Computed values

r²SCAN+rVV10 predicts that a tetragonal MgSiAs2(001)/tetragonal ZnSnAs2(100) heterostructure (remark: not checked against measurements) has a valence-band offset (film minus the substrate) of -0.43 eV and a conduction-band offset (film minus the substrate) of 0.74 eV.

r²SCAN+U predicts that monoclinic CaFe3Si4O12 in #5 has a Fe 3d electron count per atom (filled states) of 6.2, a band center ε_3d − E_VBM of occupied Fe states of -3.72 eV, a Si 3p electron count per atom (filled states) of 0.9, a band center ε_3p − E_VBM of occupied Si states of -6.82 eV, an O 2p electron count per atom (filled states) of 5.2 and a band center ε_2p − E_VBM of occupied O states of -5.07 eV.